Calculated properties

1. Al2S2BrCl (Cm): r2SCAN+rVV10 energy of formation -1.37 eV per atom